1. CuBS2 [Pna21]: r2SCAN meta-GGA volume of the conventional unit cell 225.8 Å³, number of atoms in the cell 16, volume per atom 14.11 Å³
2. beta-AgVO$_3$ [Cm, #8]: r2SCAN meta-GGA volume of the conventional unit cell (Z = 8) 498.8 Å³
3. NaCrS$_2$ [P$\bar{3}$m1, #164]: MACE-MPA-0 (machine-learned potential) volume of the conventional unit cell (4 atoms) 73.42 Å³
4. BaLaAuS$_2$Se [Cmcm, #63]: r2SCAN meta-GGA volume of the conventional unit cell (Z = 4) 659.8 Å³
5. Pb5S4Se [R-3m]: DFT (PBE) volume of the conventional unit cell (hexagonal axes) 828.2 Å³, number of atoms in the cell 30, volume per atom 27.61 Å³
6. Au$_3$Ag$_4$Cu$_2$Bi$_3$ [P3m1, #156]: r2SCAN meta-GGA volume of the conventional unit cell (12 atoms) 249.1 Å³, volume per atom 20.76 Å³
7. CuAu-ordered GaAlAs$_2$ [P$\bar{4}$m2, #115]: rSCAN volume of the conventional unit cell 91.62 Å³, number of atoms in the cell 4, volume per atom 22.90 Å³
8. Mg$_2$Au$_4$CuSn [R$\bar{3}$m, #166]: DFT (PBEsol) volume of the conventional unit cell (hexagonal axes, Z = 3) 413.2 Å³, volume per atom 17.22 Å³
9. MoRu$_3$Cu$_2$ [P4/mmm, #123]: DFT (PBEsol) volume of the conventional unit cell 78.93 Å³, number of formula units Z 1
10. double perovskite K$_2$AgSbCl$_6$: PBEsol+D3 volume of the conventional unit cell (40 atoms) 1109 Å³
11. Ga$_3$Al$_3$As$_4$Sb$_2$ [P3m1, #156]: SCAN+rVV10 volume of the conventional unit cell 297.3 Å³, number of atoms in the cell 12, volume per atom 24.78 Å³
12. Ba [Im-3m]: optB88-vdW volume of the conventional unit cell (2 atoms) 120.0 Å³
13. KLaZr2O6 [Pmm2]: DFT (PBE) volume of the conventional unit cell (Z = 1) 145.2 Å³
14. SnSi$_7$C$_2$ [Imm2, #44]: GFN1-xTB (tight binding) (remark: doubtful: it relaxed to a cell whose proportions differ from the given one's by over 8%) volume of the conventional unit cell (20 atoms) 323.6 Å³
15. BaFCl [P4/nmm, #129]: PBEsol+U volume of the conventional unit cell (6 atoms) 135.0 Å³
16. SiGeC$_2$ [P$\bar{6}$m2, #187]: rev-vdW-DF2 volume of the conventional unit cell 60.24 Å³, number of formula units Z 1